Calculated properties

According to HSE, trigonal HgMg3Te6Zn2 (P3m1) has a volume of the unit cell of 389.2 Å³, a number of atoms in the cell of 12 and a volume per atom of 32.43 Å³.

According to r²SCAN+rVV10, orthorhombic NbTaW (Fmm2) has a volume of the unit cell of 204.7 Å³ and a number of formula units Z of 4.

At the GGA-PBEsol level, tetragonal lithium aluminum oxide (LiAlO2) (I-42d) shows a volume of the unit cell of 161.9 Å³ and a number of atoms in the cell of 16.

At the r²SCAN level, rhombohedral Cu3Pd4 (R-3m) shows a volume of the unit cell (hexagonal axes) of 287.7 Å³, a number of formula units Z of 3 and a volume per atom of 13.70 Å³.